DFT results

[HSE06] KGd(SeO₄)₂ (P3̄m1): theoretical least direct gap = 5.97 eV